Within PBEsol+DMFT, hexagonal NbTe2 (P-6m2) is found to have an electronic specific heat coefficient of 9.201 mJ/(mol K²). In the lab, NbTe2 (C2/m) shows a Sommerfeld coefficient of 3 mJ/(mol K²).

hexagonal SrPt2Zn3 (P6/mmm) was studied in r2SCAN, where its E_hull equals 0.0 meV per atom, its cohesive energy of the solid equals 3.62 eV atom⁻¹, its DOS(E_F) equals 0.33 per eV per atom, its γ_bare equals 4.68 mJ/(mol K²), its density ρ equals 10.14 g cm⁻³ and its SOC-corrected formation energy equals -0.666 eV atom⁻¹.